DFT results

Formula, Method, Remark, Result
"Ag (111) (Fm-3m)/AgAlSe2 (103) (I-42d) interface, fit 2", r2SCAN+rVV10, this method failed a lab check: work of separation, work of separation (WoS) 1.08 J/m2
Mo (100) (Im-3m)/TaN (100) (Fm-3m) interface, r2SCAN+rVV10, -, work of separation (WoS) 5.67 J/m2; shortest film–substrate distance 2.15 Å; contact potential across the interface 0.784 eV
PbF4 (001) (I4/mmm)/AlAs (110) (F-43m) interface, r2SCAN+rVV10, -, work of separation (WoS) 4.81 J/m2; shortest film–substrate distance 1.67 Å
Pd(001) on Pb-ended PbTiO3(100) (tetragonal perovskite structure), r2SCAN+rVV10, this method failed a lab check: a work of adhesion's change between two substrates, interfacial cleavage energy 1.24 J/m2; work of adhesion W_ad (at most 2γ_metal) 1.24 J/m2; wetting angle 114 degrees
MgSb2O6 (100) (P4_2/mnm)/SnO2 (100) (P4_2/mnm) interface, r2SCAN+rVV10, -, work of separation (WoS) 3.30 J/m2; shortest film–substrate distance 2.00 Å; interfacial dipole 0.00 eV
"Ac (111) (Fm-3m)/Th (111) (Fm-3m) interface, fit 2", r2SCAN+rVV10, -, work of separation (WoS) 1.69 J/m2; shortest film–substrate distance 3.45 Å; contact potential across the interface -0.498 eV
I41/amd TaBO4(110) on Pca21 Bi2MoO6(110), r2SCAN+rVV10, -, work of separation (WoS) 1.09 J/m2; shortest film–substrate distance 2.01 Å; interfacial dipole 1.52 eV
Ga2O3 (0001) (R-3c)/MoSe2 (0001) (P6_3/mmc) interface, r2SCAN+rVV10, -, work of separation (WoS) 0.443 J/m2; shortest film–substrate distance 2.80 Å; interfacial dipole 0.507 eV
W (111) (Im-3m)/PbTi3O7 (001) (P2_1/m) interface, r2SCAN+rVV10, this method failed a lab check: work of separation, work of separation (WoS) 2.39 J/m2
MgF2 (101) (P4_2/mnm)/NdBO3 (011) (Pnma) interface, r2SCAN+rVV10, -, work of separation (WoS) 1.14 J/m2; shortest film–substrate distance 2.05 Å; interfacial dipole 2.12 eV
HfSe3 (001) (P2_1/m)/BaTiO3 (100) (P4mm) interface, r2SCAN+rVV10, -, work of separation (WoS) 0.483 J/m2; shortest film–substrate distance 3.36 Å
R-3c AlF3(01-12) on P42/mnm CoF2(100), r2SCAN+rVV10, -, work of separation (WoS) 1.33 J/m2; shortest film–substrate distance 1.82 Å; interfacial dipole 2.01 eV